Computed values

At the r²SCAN+rVV10 level, trigonal LiLuTeSe (P-3m1) shows a unit cell volume of 196.0 Å³, a number of formula units Z of 2 and a volume per atom of 24.50 Å³.
At the PET-OMat-S (machine-learned potential) level, AgIr7 (P4/mmm) shows a cell volume V (8 atoms) of 119.2 Å³.
According to GGA-PBEsol, monoclinic InGaAlPTe3 (Cm) has a cell volume V (14 atoms) of 402.0 Å³.
According to rev-vdW-DF2, tetragonal ZnSn3O4 (P4mm) has a unit cell volume of 141.5 Å³, a number of formula units Z of 1 and a volume per atom of 17.68 Å³.
At the r²SCAN level, monoclinic La3BiO6 (P21/m) shows a unit cell volume of 324.6 Å³ and a number of formula units Z of 2.
At the r²SCAN level, orthorhombic TiSn3O8 (Immm) shows a volume of the conventional unit cell of 280.6 Å³, a number of atoms in the cell of 24 and a volume per atom of 11.69 Å³.
At the GFN1-xTB (tight binding) level, monoclinic AlGa5N6 (Cm) shows a volume of the conventional unit cell of 308.4 Å³ and a number of formula units Z of 2.
According to PBE+U, monoclinic CaNd3Mn4O12 (Pm) has a unit-cell volume of 238.0 Å³ and a number of atoms in the cell of 20.